Calculated properties

Task: estimate the r²SCAN result for Sr2LaNbN4 [Pmn21].
Answer: elastic constant (C44) 47.3 GPa, elastic constant (C55) 43.1 GPa and elastic constant (C66) 0.9 GPa

Task: estimate the r²SCAN result for La2S5Sn [Pbam].
Answer: elastic constant (C44) 52.4 GPa, elastic constant (C55) 47.4 GPa and elastic constant (C66) 26.7 GPa

Q: What does r²SCAN give for Mo2Pt5Rh5 [C2/m]?
A: The elastic constant (C46) is 0.7 GPa.

Task: estimate the r²SCAN result for CuRhF6 [R-3].
Answer: elastic constant (C15) 3.0 GPa

Task: estimate the r²SCAN result for Li2PtSb [F-43m].
Answer: elastic constant (C11) 106 GPa, elastic constant (C12) 80.3 GPa and elastic constant (C44) 63.6 GPa

Task: estimate the r²SCAN result for Al2GeS [I-42d].
Answer: elastic constant (C11) 99.4 GPa, elastic constant (C12) 56.1 GPa, elastic constant (C13) 50.1 GPa, elastic constant (C33) 109 GPa, elastic constant (C44) 49.0 GPa and elastic constant (C66) 54.1 GPa

Task: estimate the r²SCAN result for ordered Ti2Te2.5S0.5 [C2/m].
Answer: elastic constant (C46) -3.1 GPa

Task: estimate the r²SCAN result for CaNiP2V [I-4m2].
Answer: elastic constant (C11) 182 GPa, elastic constant (C12) 55.7 GPa, elastic constant (C13) 51.4 GPa, elastic constant (C33) 62.6 GPa, elastic constant (C44) 27.6 GPa and elastic constant (C66) 71.9 GPa

Q: What does r2SCAN+rVV10 give for Au3Sb2Te2 [P-1]?
A: The elastic constant (C11) is 44.2 GPa, the elastic constant (C12) is 58.1 GPa, the elastic constant (C13) is 32.1 GPa, the elastic constant (C22) is 107 GPa, the elastic constant (C23) is 63.3 GPa and the elastic constant (C33) is 61.2 GPa.

Task: estimate the r²SCAN result for Hf2V3Ru [R-3m].
Answer: elastic constant (C11) 254 GPa, elastic constant (C12) 140 GPa, elastic constant (C13) 153 GPa, elastic constant (C33) 285 GPa, elastic constant (C44) 64.0 GPa and elastic constant (C14) 5.9 GPa

Task: estimate the r2SCAN+rVV10 result for S4Ta [C2/c].
Answer: elastic constant (C46) -4.4 GPa

Task: estimate the r²SCAN result for GdSn2 [Cmcm].
Answer: elastic constant (C11) 107 GPa, elastic constant (C12) 39.6 GPa, elastic constant (C13) 55.6 GPa, elastic constant (C22) 79.8 GPa, elastic constant (C23) 31.8 GPa and elastic constant (C33) 122 GPa

Q: What does r2SCAN+rVV10 give for AgBaCuSe2 [Cmme] (remark: elastically unstable)?
A: The elastic constant (C44) is 28.3 GPa, the elastic constant (C55) is 27.2 GPa and the elastic constant (C66) is -10.8 GPa.

Task: estimate the r²SCAN result for Ca3B2S6 [C2/c].
Answer: elastic constant (C46) -6.2 GPa

Q: What does r²SCAN give for Ca3Ni2Pt7 [R-3m]?
A: The elastic constant (C11) is 262 GPa, the elastic constant (C12) is 112 GPa, the elastic constant (C13) is 93.0 GPa, the elastic constant (C33) is 259 GPa, the elastic constant (C44) is 53.4 GPa and the elastic constant (C14) is 13.6 GPa.

Q: What does r²SCAN give for BiMgPd4 [C2/m]?
A: The elastic constant (C44) is 52.3 GPa, the elastic constant (C55) is 21.6 GPa, the elastic constant (C66) is 41.6 GPa, the elastic constant (C15) is 6.4 GPa, the elastic constant (C25) is 6.2 GPa and the elastic constant (C35) is 3.0 GPa.